Computed values

Sr2GaNbO6 (strontium gallium niobium oxide) in Fm-3m, No. 225 / r2SCAN shifted to the HSE06 gap / refractive index n (λ → ∞) 2.05 / high-frequency dielectric constant 4.19 / refractive index at 589 nm 2.09 / Abbe no. 32 / lowest photon energy with direct absorption coefficient α_dir ≥ 1 μm⁻¹ 5.02 eV / calculated excess of the optical onset over the energy gap 0.16 eV
intermetallic La2ZnAl in P4/mmm, No. 123 / DFT (r2SCAN) / real part of the dielectric constant at a wavelength of 633 nm -2.5 / optical dielectric constant (imaginary part, 633 nm) 23
Rb2TlTaSe4 (rubidium thallium tantalum selenide) in I-42m, No. 121 / r2SCAN+rVV10 / heat of formation -1.10 eV per atom
La3YO6 (lanthanum yttrium oxide) in R-3, No. 148, F_O, 18f site at (0.03, 0.21, 0.41) / r2SCAN with HSE06 band edges / ZPL for capture of a valence-band hole (initial charge state 0) 4.95 eV / lattice reorganization energy λ (h⁺ capture, initial q = 0) 1.14 eV / mean energy of the phonons coupled to hole capture by a centre of charge 0 42 meV / lower bound on the Huang–Rhys factor S for hole capture in charge state 0 27.1 / free-to-bound emission peak (radiative hole capture, initial q = 0) 3.81 eV
Ti6P2N in C2/m, No. 12 / DFT (r2SCAN) / occupation n_3d per Ti atom 2.9 / occupied Ti 3d band center relative to the Fermi level -1.86 eV / occupation n_3p per P atom 3.8 / occupied P 3p band center relative to the Fermi level -4.37 eV / occupation n_2p per N atom 4.1 / occupied N 2p band center relative to the Fermi level -5.22 eV
intermetallic ZrCoRuSn in F-43m, No. 216 / DFT (r2SCAN) / electronic density of states at the Fermi level N(EF) 0.34 per eV per atom
film of Pnma LaYO3(110) on Pmc21 InGaN2(100) [wurtzite (11-20)] / r2SCAN+rVV10 with HSE06 band edges / valence band offset (LaYO3 relative to InGaN2) -1.27 eV / conduction band offset (LaYO3 relative to InGaN2) 3.49 eV
MgIBr in C2/m, No. 12 / r2SCAN+rVV10 / stiffness coefficient c11 20.8 GPa / stiffness coefficient c12 9.6 GPa / stiffness coefficient c13 12.1 GPa / stiffness coefficient c22 56.7 GPa / stiffness coefficient c23 13.4 GPa / stiffness coefficient c33 43.9 GPa
NbBS in P-3m1, No. 164 / r2SCAN+rVV10 / heat of formation -1.06 eV per atom
Tl2BaPtO4 (thallium barium platinum oxide) in I-4m2, No. 119 / DFT (PBEsol) (remark: doubtful: a missing or small moment may come from starting with too little spin, or none) / density of states within about 0.2 eV of the Fermi energy 1.183 states/eV per atom
SrCo4RhP2 (strontium cobalt rhodium phosphide) in Immm, No. 71 / PET-OMat-S (machine-learned potential) / polycrystalline transverse sound velocity 3.085 km/s / Debye temperature ΘD from the average sound velocity 423.6 K
InAlN2 (indium aluminum nitride) in Pmc21, No. 26 / DFT (r2SCAN) / specific heat cv at 298 K 0.406 J/g·K
perovskite BaZrS3 in Pnma, V on Zr's site, in the growth that favours it most / r2SCAN+rVV10 with HSE06 band edges / formation energy in the +1 charge state with the Fermi level at the valence band maximum 0.00 eV / formation energy in the 0 charge state with the Fermi level at the valence band maximum 0.86 eV / formation energy in the -1 charge state with the Fermi level at the valence band maximum 1.85 eV / formation energy in the -2 charge state with the Fermi level at the valence band maximum 3.35 eV
BaGeSi3O9 in P-6c2, No. 188 / DFT (r2SCAN) / heat of formation -2.87 eV per atom
Al4P3Sb in Pmm2, No. 25 / HISS+SOC / calculated energy band gap 1.32 eV
RbMgAsO4·6H2O in Pmn21, No. 31 / hybrid DFT (HSE06) / calculated energy band gap 6.32 eV